Simulation summary

Calculations on B1 CaO (temperature: 600) with Boltzmann equation in the hybrid HSE06 yield a Tr(κ$_{ph}$)/3 at 600 K at the HSE06 level of 11.25 W m⁻¹ K⁻¹, a κ$_L$ along the lowest-κ direction at 600 K (HSE06, BTE) of 11.25 W m⁻¹ K⁻¹, a lattice thermal conductivity anisotropy ratio κ$_{max}$/κ$_{min}$ at 600 K (BTE, HSE06) of 1.00, a HSE06-BTE average phonon linewidth normalized by frequency at 600 K of 4.30 % and a relative coherence contribution to the lattice thermal conductivity at 600 K (BTE, HSE06) of 2.16 %.